Zr₅BeSn₃ (P6₃/mcm); DFT-PBEsol; ΔHf -0.62 eV/atom
HfZr2N3 (I4/mmm); DFT (LDA); volume per atom 11.4 Å³/atom
B2 BePd (Pm-3m); PET-OMat-S (machine-learned potential); compression modulus 171 GPa
Cs2K3Cu7P4 (P-3m1); DFT-r2SCAN; calculated density 3.93 g cm⁻³; energy relative to competing phases 18 meV per atom; cohesion energy 3.14 eV/atom
Sc3SnC (Pm-3m); DFT-PBEsol; compression modulus 109 GPa
YZnAlSi₂ (P3m1); DFT-r2SCAN; calculated density 3.98 g cm⁻³; cohesion energy 4.12 eV/atom; total DOS at the Fermi energy 0.18 per eV per atom
MnH₂F₃(HF₂) (C2); r2SCAN+U+rVV10; calculated density 2.51 g cm⁻³; energy relative to competing phases 51 meV per atom
CsRbNi₂I₆ (P6₃/mmc), transition: Néel; r2SCAN linear response, Monte Carlo; Néel point calculated by the linear-response method 235 K